Computed values

Q: What does r2SCAN+U give for KFeCrF6 (potassium iron chromium fluoride) in No. 15?
A: The E(VB) − E(VB−1) in the spin channel of the valence-band maximum is 0.00 eV and the E_VBM − E_VBM(opposite spin) is 1.45 eV.

Task: estimate the r2SCAN+rVV10 result for Pm-3m TmTl(110) on Pna21 MgGeN2(010) (remark: this method failed a lab check: work of separation).
Answer: W_sep 2.04 J m-2

Task: estimate the r²SCAN result for SrPdPt2O6 (strontium palladium platinum oxide) in No. 65 (+4.5% biaxial strain in the (100) plane).
Answer: density of states N(E) averaged over approximately E_F ± 0.2 eV 0.251 states/eV per atom, strain energy E_s 45.52 meV/atom and average in-plane stress (σ_xx + σ_yy)/2 (tensile > 0) 12.16 GPa

Q: What does r²SCAN give for the (013) surface of NbRhSi in Pnma?
A: The WF is 4.34 eV.

Q: What does r2SCAN+rVV10 give for TlYSn2Cl8 (thallium yttrium tin chloride) in No. 2?
A: The formation enthalpy is -1.67 eV per atom.

Task: estimate the MACE-MPA-0 (machine-learned potential) result for PdNi2Sn4 in R-3m.
Answer: mean atomic volume 19.8 Å³ per atom

Task: estimate the r²SCAN result for MgSiO3 ilmenite (at 300 K).
Answer: lattice thermal conductivity 25 W m-1 K-1, isotopically pure lattice thermal conductivity 26 W m-1 K-1, lattice thermal conductivity κ_L for 100 nm grains 16 W m-1 K-1, lattice thermal diffusivity (D_lat) 8.6 mm²/s, heat capacity at constant volume (C_v) 2.97 MJ/(m³ K) and anharmonic phonon line width in % of frequency (heat-capacity-weighted average) 0.87
Measurements on MgSiO3 (enstatite, Pbca) find a thermal conductivity of 4.34 W/(m K) (293 K).

Task: estimate the r2SCAN+U result for Rb2TlCo2F7 (rubidium thallium cobalt fluoride) in No. 44.
Answer: Rb-site V_zz -0.63 ×10²¹ V/m², EFG asymmetry parameter η at the Rb site 0.21, Rb NQCC (absolute value) 2.04 MHz, highest nuclear quadrupole resonance frequency of rubidium 1.03 MHz, Tl-site V_zz 0.56 ×10²¹ V/m² and EFG asymmetry parameter η at the Tl site 0.06

Q: What does r²SCAN give for LaPdAg2In4 in R-3m?
A: The elastic shear modulus is 21.6 GPa, the modulus of elasticity in tension is 59.0 GPa, the Poisson ratio is 0.37, the calculated density is 8.49 g/cm^3, the B is 70.7 GPa and the elastic anisotropy (universal index) is 3.0.

Q: What does r2SCAN+rVV10 give for C14H16N6NiO4S2 in No. 2?
A: The C24 is -1.4 GPa, the C25 is 2.1 GPa, the C26 is -1.2 GPa, the C34 is 5.2 GPa, the C35 is -0.9 GPa and the C36 is 2.6 GPa.

Q: What does PBEsol give for As1 Bi3 Nb3 Ta1 in No. 25 (+2.4% uniaxial strain along [010])?
A: The density of states N(E) averaged over approximately E_F ± 0.2 eV is 0.298 states/eV per atom, the strain energy E_s is 3.387 meV/atom and the uniaxial tensile stress (negative in compression) is 1.981 GPa.

Task: estimate the PBEsol result for Al1 As2 Ga2 N1 in No. 156.
Answer: formation enthalpy -0.18 eV per atom

Q: What does r²SCAN give for intermetallic BaPd5Al2 in No. 71?
A: The compression modulus is 94 GPa.

Q: What does r²SCAN give for pyrite-type SiN2 (-1.2% biaxial strain in the (001) plane)?
A: The conduction-band effective mass is 0.66 m_e.

Q: What does r2SCAN+rVV10 shifted to the HSE06 gap give for K2Li2USe4 (potassium lithium uranium selenide) in No. 12?
A: The long-wavelength limit of the optical refractive index n_∞ is 2.13, the high-frequency relative permittivity is 4.53, the RI at 589 nm is 2.23, the optical anisotropy Δn in the long-wavelength limit is 0.155, the birefringence (λ = 589 nm) is 0.235 and the direct absorption onset at α = 1 μm⁻¹ is 2.71 eV.

Task: estimate the r²SCAN result for CuOsF6 in P-31c.
Answer: Os–F nearest-neighbor distance 1.92 Å and Cu–F nearest-neighbor distance 2.08 Å

Q: What does r2SCAN+rVV10 with HSE06 band edges give for the PbFCl-type LaSF(001)/cubic RuS2(100) heterojunction?
A: The band offset VBM(film) − VBM(substrate) is -1.35 eV and the band offset CBM(film) − CBM(substrate) is -0.75 eV.

Q: What does HSE06+BSE give for RuO4 (ruthenium oxide) in No. 15 (at 6 GPa)?
A: The spectral position of the lowest-energy bright exciton is 2.947 eV.

Task: estimate the r2SCAN+rVV10 result for Cs2BeBr4 (cesium beryllium bromide) in No. 11.
Answer: m_h* (∥ b) 0.60 m_e, hole effective mass m_h* at 7° from the (100) normal 9.0 m_e and hole effective mass at 7° from the c axis 14 m_e

Q: What does HSE06 give for Ca2 O7 Sb2 in No. 74?
A: The theoretical lowest direct bandgap is 4.16 eV, the calculated density is 5.19 g/cm^3 and the energy relative to the most stable decomposition products is -70 meV/atom.

Task: estimate the r²SCAN result for intermetallic TiCo5(151) surface in No. 65.
Answer: WF 4.43 eV

Task: estimate the r²SCAN result for intermetallic MnRh4Ga3 in No. 166.
Answer: Mn-site V_zz 0.02 ×10²¹ V/m²

Q: What does r²SCAN give for BaLa2In3 in P4/mmm?
A: The reflectance (λ = 450 nm) is 57 %, the reflectance (λ = 550 nm) is 63 %, the reflectance (λ = 633 nm) is 60 % and the reflectance (λ = 650 nm) is 59 %.

Q: What does r²SCAN give for MnFe4N5 (manganese iron nitride) in No. 82?
A: The maximum on-site magnetic moment is 3.08 μ_B, the μ_0M_s is 0.00 T, the absolute spin polarisation at the Fermi level is 0.00 % and the FM stabilisation energy against the most favourable competing order is -233.6 meV per magnetic atom.